PBE run on BGa₃P₃Sb [Pmm2, No. 25] finished: cell volume V = 163.0 Å³, number of formula units Z = 1
optB86b-vdW run on Pt₂VW [Cmmm, No. 65] finished: cell volume V = 117.7 Å³, number of formula units Z = 2